DFT results

Within optB88-vdW, spinel Sn3N4 is found to have a bulk modulus B of 162 GPa. In the lab, it shows a bulk modulus of 149 GPa (γ, spinel, equation of state).
Within PBEsol, As1 Ga5 N4 in I-4m2 is found to have a bulk modulus B of 147 GPa.
CaAl2Ge2O8 in P-3 was studied in rigid-ion Morse (force field), where its bulk modulus B equals 103 GPa.
Within r²SCAN+rVV10, Ca1 La2 N1 Sn1 in P4/mmm is found to have a bulk modulus B of 73 GPa.
Within HSE06, Ag4 In1 La1 in Cmmm is found to have a bulk modulus B of 73 GPa.
In4 Pd1 Rh2 in I4/mmm was studied in r²SCAN, where its bulk modulus B equals 132 GPa.
La1 Rh1 Sb1 in Pnma was studied in r²SCAN, where its bulk modulus B equals 98 GPa.
Li1 Pt1 Si1 Y1 in F-43m was studied in MACE-MPA-0 (machine-learned potential), where its bulk modulus B equals 114 GPa.
Ni4RuGa5 in P4/mmm was studied in r²SCAN, where its bulk modulus B equals 184 GPa.
Within r²SCAN, Cu4 Pd1 Pt4 in I4/mmm is found to have a bulk modulus B of 211 GPa.
B2 La1 Ni8 Sr1 in P6/mmm was studied in r²SCAN, where its bulk modulus B equals 149 GPa.
Al4 Cu1 Ge2 Y1 in R-3m was studied in r²SCAN, where its bulk modulus B equals 90 GPa.
Ba2 Na1 P2 Rb1 in P-4m2 was studied in AM05, where its bulk modulus B equals 26 GPa.
Within r²SCAN+rVV10, La3 O1 Zn1 in Imma is found to have a bulk modulus B of 68 GPa.
Within r²SCAN, O6 Ti1 Zr2 in Fddd is found to have a bulk modulus B of 189 GPa.
Within r²SCAN+U, O7 Ti1 V2 in Pa-3 is found to have a bulk modulus B of 68 GPa.